DFT results

- barium zirconate [R-3c], Ba-on-Zr antisite defect (Ba_Zr): r²SCAN with HSE06 band edges number of unpaired electrons (q = +3) 1, number of unpaired electrons (q = +2) 0.00, number of unpaired electrons (q = 0) 0.00, number of unpaired electrons (q = -2) 0.00
- antifluorite sodium selenide, native Se interstitial (Se_i): r²SCAN+rVV10 with HSE06 band edges (remark: further charges may be stable) number of unpaired electrons (q = +2) 0.00, number of unpaired electrons (q = 0) 0.00, number of unpaired electrons (q = -1) 1, number of unpaired electrons (q = -2) 0.00